{"formula": "NaFeAs (sodium iron arsenide)", "sg": "P4/nmm, No. 129", "case": "Hf substituting for Na, substitution level 1/8", "xc": "SevenNet-l3i5 (machine-learned potential)", "substitution energy [eV]": 0.08}
{"formula": "anti-bixbyite triberyllium diphosphide", "case": "Cu substituting for Be, substitution level 1/24", "xc": "GGA-PBEsol", "remark": "doubtful", "substitution energy [eV]": 0.42}
{"formula": "Ga₂AlSb₃", "sg": "P1, No. 1", "case": "Ge substituting for Ga (site 2 of 4), substitution level 1/8", "xc": "AM05", "remark": "doubtful: it includes the strain energy of another functional's geometry", "substitution energy [eV]": 0.87}
{"formula": "CuZn₂AlSe₄", "sg": "I4̄2m, No. 121", "case": "Pb substituting for Al, substitution level 1/4", "xc": "PBEsol+D3(BJ)", "remark": "doubtful: it includes the strain energy of another functional's geometry", "substitution energy [eV]": 2.19}
{"formula": "GeSi3C3Sn", "sg": "P3m1", "case": "Ga substituting for Ge, 1 in 4", "xc": "r2SCAN meta-GGA", "substitution energy [eV]": -0.29}
{"formula": "TiNbInC", "sg": "P6̄m2, No. 187", "case": "Pb substituting for In (next to 6 In and 6 Nb), substitution level 1/8", "xc": "DFT-LDA", "remark": "doubtful: it includes the strain energy of another functional's geometry", "substitution energy [eV]": 0.59}
{"formula": "Mg₂CdZnS₄", "sg": "R3m, No. 160", "case": "Br substituting for S (next to 3 Mg and 1 Zn), substitution level 1/16", "xc": "DFT-LDA", "remark": "doubtful: it includes the strain energy of another functional's geometry", "substitution energy [eV]": 1.41}
{"formula": "rock-salt NaF", "sg": "Fm-3m", "case": "Zn substituting for Na, 1 in 16", "xc": "GGA-PBEsol", "remark": "doubtful", "substitution energy [eV]": 3.87}
{"formula": "In₃Ga₂", "sg": "I4/mmm, No. 139", "case": "Mg substituting for In (12-fold site), substitution level 1/15", "xc": "PET-OMAD-S (machine-learned potential)", "substitution energy [eV]": -0.19}
{"formula": "LaYO3", "sg": "P3m1", "case": "Cd substituting for Y, 1 in 6", "xc": "PET-OMat-S (machine-learned potential)", "substitution energy [eV]": 7.40}
{"formula": "SnSi₃Ge₄", "sg": "P3m1, No. 156", "case": "Bi substituting for Ge (site 2 of 4), substitution level 1/16", "xc": "GGA-PBE", "remark": "doubtful: it includes the strain energy of another functional's geometry", "substitution energy [eV]": 1.15}
{"formula": "chalcopyrite CuAlS2", "sg": "I-42d", "case": "Cd substituting for Cu, 1 in 8", "xc": "PET-OMat-S (machine-learned potential)", "substitution energy [eV]": 0.75}